r²SCAN+rVV10 gives InAsSe in #62 (at a temperature of 300 K) a median free path (heat carriers) of 49 nm, a median speed (heat carriers) of 1.7 km/s and a median lifetime (heat carriers) of 28 ps.
DFT (r2SCAN) gives TlLiS2 in #33 an energy above hull of 0.0 meV/atom, a cohesive energy of 3.15 eV/atom, a density of 4.80 g/cm³ and a formation energy with spin-orbit coupling of -0.755 eV/atom.
r²SCAN+rVV10 predicts that the (110) surface of zinc-blende CdTe in F-43m has a surface energy of 0.37 J/m².
r²SCAN with spin–orbit coupling gives conduction-band electrons in Cu2B2SeS3 in #5 a Seebeck coefficient at 900 K (doping 1e+18 per cm³) of -605 μV/K, a Seebeck coefficient at 900 K (doping 1e+19 per cm³) of -409 μV/K, a Seebeck coefficient at 900 K (doping 1e+20 per cm³) of -230 μV/K and a Seebeck coefficient at 900 K (doping 1e+21 per cm³) of -98 μV/K.